Simulation summary

| compound | symmetry | system | method | remark | result |
|---|---|---|---|---|---|
| Y4Mg3Al | R-3m | - | r2SCAN meta-GGA | metallic, and in good metals electrons carry most of the heat | ratio of bulk modulus to shear modulus 1.53; vl 5.10 km s⁻¹; transverse elastic wave velocity vt 3.02 km s⁻¹; average speed of sound 3.34 km s⁻¹; Debye characteristic temperature 334 K; lower limit of lattice thermal conductivity 0.70 W m⁻¹ K⁻¹ |
| film of Cu2SnS3 (010) (Cc) on KHgF3 (110) (Pm-3m) | - | - | r2SCAN+rVV10 | - | interface separation energy 1.03 J/m^2; shortest interatomic distance across the interface 1.98 Å; interface dipole potential step ΔV -0.10 eV |
| TaNb5Ru2 | I4/mmm | - | r2SCAN meta-GGA | - | absolute value of the nuclear quadrupole coupling constant of ruthenium 92.2 MHz; highest Ru NQR frequency 27.6 MHz |
| Ti2CoNi | P4/mmm | - | r2SCAN meta-GGA | - | formation energy -0.36 eV/atom |
| Ta7Mo | P4/mmm | +2% isotropic strain within the (001) plane | GGA-PBEsol | doubtful | strain energy 10.49 meV atom⁻¹ |
| BaY2F8 | P4/mmm | - | r2SCAN meta-GGA | - | principal EFG component Vzz at the F site -3.45 ×10²¹ V/m²; asymmetry parameter η of the F EFG tensor 0.72 |
| WC-type NbN | - | - | HSE06+SOC | - | Seebeck coefficient S (undoped, DOS scattering, 300 K) 75 uV/K; Seebeck coefficient S (undoped, DOS scattering, 600 K) 61 uV/K; Seebeck coefficient S (undoped, DOS scattering, 900 K) 45 uV/K |
| TaFe2Pt | I-4m2 | - | r2SCAN meta-GGA | - | asymmetry parameter η of the Ta EFG tensor 0.00 |
| Sb2S3 (100) (Pnma) on a Ca3AsN (100) (Pnma) substrate | - | - | r2SCAN+rVV10 with HSE06 band edges | - | valence-band edge of Sb2S3 above that of Ca3AsN -1.10 eV; conduction-band edge of Sb2S3 above that of Ca3AsN -0.94 eV |
| CaNi2In2 | C2/m | - | r2SCAN meta-GGA | - | elastic stiffness constant C11 92.3 GPa; elastic stiffness constant C12 56.5 GPa; elastic stiffness constant C13 56.0 GPa; elastic stiffness constant C22 93.3 GPa; elastic stiffness constant C23 52.6 GPa; elastic stiffness constant C33 133 GPa |
| Zr2CuIn | I4/mmm | - | r2SCAN meta-GGA | - | ⟨ε2^inter⟩ (800–2500 nm) 38 |
| Sr5Pu3O12 | P-62m | - | r2SCAN meta-GGA | - | total spin magnetization with SOC 9.53 μB per formula unit |
| double perovskite Ba2CaTeO6 | - | - | r2SCAN+rVV10 | - | formation energy -2.71 eV/atom |
| Sr2Bi2O5 | Pnma | - | r2SCAN meta-GGA | - | average volume per atom 19.0 Å^3/atom |
| BaYZn3GaO7 | P63mc | - | r2SCAN meta-GGA | has imaginary modes; without LO-TO splitting | highest phonon wavenumber at q = 0 (without LO–TO splitting) 685 cm⁻¹ |
| Ba2MgAg3Zn4 | P-4m2 | - | r2SCAN meta-GGA | - | CIELAB lightness L* 87; colour parameter a* 2; b* coordinate in CIELAB colour space 6; colour coordinate C* (CIELAB) 7 |
| C2H8NCl | P21/m | - | r2SCAN+rVV10 shifted to the HSE06 gap | - | n(589 nm) at 41° from c 1.59; refractive index for 589 nm light polarised at an angle of 43° to the a-axis 1.63; refractive index along the b axis at 589 nm 1.64 |
| Sc3NiGa3Si2 | P-62m | - | r2SCAN meta-GGA | - | bulk modulus B0 110 GPa |
| K2Cu(CO3)2 | Fdd2 | - | HSE06 hybrid DFT | - | computed Eg 3.89 eV |
| Ba2GeP2 | P21/c | Ba vacancy, site 4e at 0.48 0.66 0.1, in the growth that favours it most | r2SCAN+rVV10 with HSE06 band edges | - | E_form at the VBM (q = +2) 1.30 eV; E_form at the VBM (q = -2) 2.57 eV |
| FeNi3 | Pmmn | neutral Fe vacancy, Fe-rich limit | r2SCAN meta-GGA | - | formation energy before relaxation 2.34 eV; total moment difference (final − initial) -3 Bohr magnetons |
| Ba2HfIrO6 | Fm-3m | - | r2SCAN meta-GGA | - | plasma frequency ωp 1.96 eV; rms Fermi velocity ⟨v_F²⟩^(1/2) 2.37 ×10⁵ m/s; product of electrical resistivity ρ and carrier mean free path λ 31.9 ×10⁻¹⁶ Ω m²; spin polarization of the current -100 % |
| a-Si0.74Y0.15Ca0.11O0.761N0.703 | - | - | r2SCAN+rVV10 | a learned potential made the glass | harmonic specific heat at 100 K 0.211 J/g·K; harmonic specific heat at 150 K 0.343 J/g·K; harmonic specific heat at 200 K 0.456 J/g·K; harmonic specific heat at 250 K 0.550 J/g·K; harmonic specific heat at 300 K 0.628 J/g·K; harmonic specific heat at 400 K 0.743 J/g·K |
| Tl2HgSe2 | P21/c | - | HSE06 hybrid DFT | - | computed largest gap near EF 1.147 eV; computed highest occupied to lowest unoccupied eigenvalue gap 1.147 eV |